Cs2KLuCl6 (Fm-3m, cubic) was studied in DFT-LDA, where its unit cell volume equals 1229 Å³, its number of formula units Z equals 4 and its volume per atom equals 30.72 Å³.
K2Cu3CoF12 (P-1, triclinic) was studied in r2SCAN+U, where its volume of the unit cell equals 247.1 Å³, its number of formula units Z equals 1 and its volume per atom equals 13.73 Å³.
Within HSE06 hybrid DFT, K5AuP2 (R-3m) is found to have a unit cell volume (hexagonal axes) of 729.8 Å³ and a number of atoms in the cell of 24.
Within r2SCAN meta-GGA, ZrMnCo3Cu (R3m, rhombohedral) (remark: doubtful) is found to have a volume of the unit cell (hexagonal axes, 18 atoms) of 238.0 Å³.
In4AlGaP4As2 (C222) was studied in DFT (PBEsol), where its unit cell volume equals 586.1 Å³, its number of formula units Z equals 2 and its volume per atom equals 24.42 Å³.
Within r2SCAN meta-GGA, Pt9ZnGa2 (P4/mmm, tetragonal) is found to have a volume of the unit cell (12 atoms) of 178.4 Å³.
SrAt3 (P21/m) was studied in r2SCAN+rVV10, where its unit-cell volume equals 345.3 Å³, its number of formula units Z equals 2 and its volume per atom equals 43.16 Å³.
ScGaO3 (P6_3/mmc, hexagonal) was studied in DFT (PBE), where its cell volume V (10 atoms) equals 115.1 Å³ and its volume per atom equals 11.51 Å³.
Within BEEF-vdW, CdZn2S3 (Cc) is found to have a unit-cell volume (Z = 4) of 536.2 Å³ and a volume per atom of 22.34 Å³.
Within rVV10, TaNbI6Br2 (C2, monoclinic) is found to have a cell volume of 691.1 Å³, a number of atoms in the cell of 20 and a volume per atom of 34.56 Å³.
CaGa2P2 (P6_3/mmc, hexagonal) was studied in DFT (PBE), where its unit cell volume equals 214.4 Å³, its number of formula units Z equals 2 and its volume per atom equals 21.44 Å³.
MnCo4Pd (P2/m) was studied in r2SCAN meta-GGA, where its volume of the unit cell equals 73.01 Å³ and its number of formula units Z equals 1.
Within revPBE+D3, CsCeCdSe3 (Cmcm, orthorhombic) is found to have a unit-cell volume (Z = 4) of 779.5 Å³.
Ga3AlN4 (Cm, monoclinic) was studied in DFT (PBEsol), where its unit-cell volume equals 178.3 Å³ and its number of formula units Z equals 2.
EuPdGe (P2_1/c, monoclinic) was studied in r2SCAN meta-GGA, where its cell volume V (Z = 4) equals 263.3 Å³.
Within r2SCAN meta-GGA, BaSr3Hf4O12 (P4/mmm) is found to have a cell volume of 282.4 Å³ and a number of formula units Z of 1.
Within DFT (PBEsol), In2Al4As4BiP (P3m1, trigonal) is found to have a conventional cell volume (12 atoms) of 303.6 Å³.
rhombohedral Sb2Se3 (R-3m) was studied in vdW-DF-C09, where its cell volume V (hexagonal axes) equals 404.8 Å³ and its number of atoms in the cell equals 15.
LiAlCu6 (P4/mmm, tetragonal) was studied in r2SCAN meta-GGA, where its cell volume V (8 atoms) equals 94.89 Å³ and its volume per atom equals 11.86 Å³.
Within DFT-LDA, wurtzite indium nitride is found to have a unit-cell volume (4 atoms) of 60.43 Å³.
La2MnPdO6 (R-3, rhombohedral) was studied in r2SCAN meta-GGA, where its cell volume V (hexagonal axes, Z = 3) equals 373.2 Å³.
Within DFT (PBEsol), dichromium nitride (P4_2/mnm, tetragonal) is found to have a unit cell volume (Z = 2) of 57.06 Å³ and a volume per atom of 9.510 Å³.
HfZrTi2O8 (C222) was studied in PBEsol+U, where its conventional cell volume equals 307.0 Å³ and its number of formula units Z equals 2.
MgTaIr2 (P4/mmm, tetragonal) was studied in DFT (PBEsol), where its cell volume V (Z = 1) equals 61.58 Å³.